## cubic CaB6 (space group Pm-3m)
vdW-DF2 results
modulus of elasticity in shear (isotropic): 85.9 GPa
orientation-averaged Young's modulus: 216 GPa
isotropic transverse contraction ratio: 0.255
C11: 420 GPa
C12: 10.6 GPa
C13: 10.6 GPa
lab value: Young's modulus = 451 GPa (CaB6 type)

## orthorhombic LiAg2CuCl4 (space group Pmn21)
DFT (r2SCAN) results
volume: 22.9 A^3/atom

## monoclinic Ba2Sb2O2Se3 (space group C2/m), negative charge carriers (e⁻)
HSE06 + spin-orbit coupling results
S at carrier concentration 1e+18 cm⁻³ and T = 900 K: -644 μV K⁻¹
S at carrier concentration 1e+19 cm⁻³ and T = 900 K: -446 μV K⁻¹
S at carrier concentration 1e+20 cm⁻³ and T = 900 K: -247 μV K⁻¹
S at carrier concentration 1e+21 cm⁻³ and T = 900 K: -46 μV K⁻¹

## monoclinic perovskite BiScO3
hybrid DFT (HSE06) results
optical dielectric constant: 4.92
index of refraction: 2.22
optical birefringence: 0.096
below-gap reflectance: 0.143
electronic contribution to the polarizability: 9.31 Å³ per formula unit

## tetragonal Ta4N (space group P-421m)
DFT (r2SCAN) results
magnetic moment per atom: 0.00 μB per atom

## 2H-TaSe2, Pt_Ta, substitution level 1/8
r2SCAN+rVV10 results
remark: doubtful: the cells may differ in a second way, such as a distortion that only some of them made, so their differences needn't come from the stated change
density of electronic states g(E) within roughly 0.4 eV on either side of the Fermi level: 0.398 states/eV per atom

## orthorhombic Ca3Zn3Al (space group Cmcm)
DFT (r2SCAN) results
total e–ph coupling constant: 0.34
partial λ of the lowest three phonon branches relative to λ_tot: 12 %
superconducting transition temperature: 0.00 K
T_c (anisotropic): 0.00 K
electronic heat capacity coefficient renormalised by electron-phonon coupling: 12 mJ/(K² mol of formula units)
N_↑(E_F) + N_↓(E_F): 0.54 per eV per atom

## monoclinic BaP3 (space group C2/m)
r2SCAN+rVV10 and r2SCAN results
electron–LO-phonon coupling constant α_e: 0.698
polaron binding energy for electrons: 15 meV
m*_pol (electron): 0.46 m0
Fröhlich coupling constant α for holes: 1.01
stabilisation energy of the hole polaron: 21 meV
hole polaron effective mass: 0.88 m0

## Sc2Rh3In2 (space group R-3m)
DFT (r2SCAN) results
imaginary part of the interband dielectric function at 3 eV: 9.4
imaginary part of the interband dielectric function at 5 eV: 9.9

## monoclinic PtAu2Sn4 (space group C2/m)
DFT (r2SCAN) results
imaginary part of the interband dielectric function at 3 eV: 12
imaginary part of the interband dielectric function at 5 eV: 4.9

## tetragonal BaFeO2H (space group P4/mmm), ↑↑↓ spin order
DFT-PBEsol results
magnetic moment per atom: 0.20 μB per atom

## cubic Mg6PdO8 (space group Fm-3m)
DFT (r2SCAN) results
energy above the ground-state hull: 0.0 meV atom⁻¹
cohesive energy: 4.98 eV atom⁻¹
theoretical density: 4.22 g cm⁻³